Calculated properties

ZrTa metallic glass (atomic ratio Zr:Ta = 63:37) was studied in r2SCAN (remark: a learned potential made the glass; some cells are partly ordered), where its Kubo-Greenwood resistivity at 300 K equals 135 μΩ cm.
Within r2SCAN, NiIrTa metallic glass (atomic ratio Ni:Ir:Ta = 67:22:11) (remark: a learned potential made the glass; some cells are partly ordered) is found to have a Kubo-Greenwood resistivity at 300 K of 103 μΩ cm.